Simulation summary

orthorhombic Ba$_{2}$AgInTe$_{3}$(110) surface [Cmce, no. 64] | r²SCAN+rVV10 | γ$_{surf}$ 0.37 J m-2
hexagonal Ca$_{2}$Ag$_{6}$Ga$_{3}$ [P-62m, no. 189] | r2SCAN meta-GGA | Drude plasma frequency 4.45 eV | √⟨v_F²⟩ 5.95 ×10⁵ m/s | ρ·λ 16.5 ×10⁻¹⁶ Ω m² | lowest free-carrier plasma energy 4.17 eV | largest intraband plasma frequency 4.95 eV | resistivity × MFP along the best axis 13.1 ×10⁻¹⁶ Ω m²
trigonal Tb$_{2}$O$_{2}$S [P-3m1, no. 164], at T = 600 K | r2SCAN meta-GGA | a-axis lattice thermal conductivity 8.1 W/m·K | LTC along the b-axis 8.1 W/m·K | lattice thermal conductivity along [001] 5.5 W/m·K
orthorhombic ScFeB$_{4}$ [Pbam, no. 55] | r2SCAN meta-GGA | Drude plasma frequency 2.66 eV | √⟨v_F²⟩ 3.19 ×10⁵ m/s | ρ·λ 24.5 ×10⁻¹⁶ Ω m² | lowest free-carrier plasma energy 2.51 eV | largest intraband plasma frequency 2.79 eV | resistivity × MFP along the best axis 23.3 ×10⁻¹⁶ Ω m²
trigonal AcInPuO$_{6}$ [P-31c, no. 163] | r2SCAN meta-GGA | valence band effective density of states N$_{v}$ at room temperature 5.9e+20 per cm³ | energy separation to the next valence band of the same spin 0.00 eV | separation of the valence-band edges of the two spin channels 1.07 eV
monoclinic Ba$_{2}$LaWO$_{6}$ [P2$_{1}$/c, no. 14] | r²SCAN+U | VBM offset between the two spin channels 2.40 eV | energy of the other spin channel's band edge above the conduction band minimum 0.33 eV
orthorhombic Y$_{2}$Co$_{2}$Sn [Cmmm, no. 65] | r²SCAN + spin-orbit coupling | orbital contribution to the Co magnetic moment with spins oriented along the a axis 0.070 μ_B | m$_{L}$(Co) with spins along the c direction 0.065 μ_B
CdZnO2 [Pna21], F on O's site, site 4a at 0.06 0.61 0.36, in the growth that favours it most | r²SCAN with HSE06 band edges (remark: further charges may be stable; Its formation energy is below zero at every Fermi level, so either the crystal takes up this defect in bulk, or a competing phase that would limit it isn't listed) | E$_{f}$(q = +1, E$_{F}$ = E$_{VBM}$) -1.66 eV
orthorhombic ordered LaGa$_{0.5}$Al$_{0.5}$ [Amm2, no. 38] | r2SCAN meta-GGA | magnetization 0.035 T | electron spin polarisation at ε$_{F}$ 43 %
hexagonal Y$_{2}$AgAuO$_{4}$ [P-6m2, no. 187] | r2SCAN meta-GGA | Fröhlich α (electrons) 1.67 | electron polaron stabilization energy 92 meV | electron effective mass including polaronic renormalisation 1.2 m_0 | average LO phonon energy 55 meV
Mn$_{0.5}$Ti$_{0.5}$B$_{2}$ [P6/mmm, no. 191], random-alloy phase | r2SCAN meta-GGA | heat of mixing 56.1 meV/atom | interaction parameter of mixing Ω$_{mix}$ 0.673 eV per shared site | ρ$_{calc}$ 4.88 g/cm^3 | excess volume relative to Vegard's law 1.1 %
tetragonal ordered Mg$_{0.25}$Cd$_{0.5}$Hg$_{0.25}$Se [I-42m, no. 121] | r2SCAN meta-GGA | V/N 28.3 Å³/atom
triclinic C$_{10}$HgMn$_{2}$O$_{10}$ [P-1, no. 2], ε$_{biax}$ = +4.5% in the (010) plane, all other strains zero | rVV10 | wavenumber of the lowest-lying optical phonon at the Brillouin zone centre (negative if imaginary) 36.41 cm-1
WNi3Cd2 [P4/mmm] | HSE06 hybrid DFT | bulk elastic modulus 159 GPa
orthorhombic CaPt$_{2}$As [Pnma, no. 62] | r²SCAN+rVV10 | total magnetic moment per atom 0.00 Bohr magnetons per atom
BiMg2O4 [Fd-3m] | HSE06 hybrid DFT | largest sphere-integrated O moment magnitude 0.18 μ_B